Computed values

Crystal, Symmetry, System, Theory, Remark, Energy of formation [eV/atom], lab value
Ir2TiHfY, I-4m2, -, r²SCAN, -, -0.88, -
BeCdS2, P-4m2, -, r²SCAN, -, -0.92, -
TiP2S6, P42/m, -, r²SCAN, -, -0.62, -
Pd5Fe2Mn, Pbam, -, r²SCAN, -, -0.22, -
Ta12Cu3Ni, I4/mmm, -, r²SCAN, -, 0.07, -
Mn2NaP2, P-3m1, -, r²SCAN, -, -0.59, -
Mg2ZnAl, P1, -, LDA, doubtful: it includes the strain energy of another functional's geometry, -0.01, -
Mn2CaSb2, P-3m1, -, r2SCAN+rVV10, -, -0.62, -
VMnB2, Amm2, -, r²SCAN, -, -0.64, -
Ce3ZnAlS7, P63, -, r²SCAN, -, -1.94, -
EuCrF6, Fm-3m, -, r2SCAN+U, -, -3.47, -
Al2Cu4Ba3, C2/m, -, r²SCAN, -, -0.15, -
Cu2TiSc3, P4mm, -, r²SCAN, -, -0.09, -
PtZrTiSe6, P312, -, LDA, -, -0.89, -
Sn2Eu5As6, Pbam, -, r2SCAN+rVV10, -, -1.11, -
SnLiH, P21/m, -, PET-OMat-S (machine-learned potential), -, -0.13, -
HfSrF6, R-3m, -, PET-MAD-S 1.6+D3(BJ) (machine-learned potential), -, -4.14, -
SiB2O5, C2, -, HSE06, -, -2.63, -
Bi2Ca, Cmcm, -, HSEsol, -, -0.62, -
ScAgTe2, I-42d, -, SevenNet-l3i5 (machine-learned potential), -, -0.68, -
GaTlNa2Se6, Cm, -, optB88-vdW, doubtful: it includes the strain energy of another functional's geometry, -0.43, -
Ta2Si, I4/mcm, -, r²SCAN, -, -0.61, formation enthalpy = -30 kcal/mol (298 K)
Hg6SSe4Te, P3m1, -, PBEsol, -, -0.18, -
Al4C3, R-3c, -, r²SCAN, -, 0.06, Al4C3 (R-3m): formation enthalpy = -0.30689 eV/atom (298 K)
Sn2PO4F, P21/c, ISPIN = 1, r2SCAN+rVV10, -, -2.08, -
NaLi3O4, P1, P1 order, PBEsol, doubtful: a label or description may not fit the structure that was computed, -1.34, -
PaLiCl5, C2/c, -, r2SCAN+rVV10, -, -2.18, -
FeRuNaP2, F222, "ordered, space group F222", PET-OMat-S (machine-learned potential), -, -0.56, -
La0.625Bi0.375VO4, I41/amd, random alloy, r²SCAN, -, -2.84, -
MgNi2Si2, Cmcm, -, r²SCAN, -, -0.40, -
Li2SrHfF8, I-4, -, r²SCAN, -, -3.85, -
CdCaPH, P63mc, -, r²SCAN, -, -0.69, -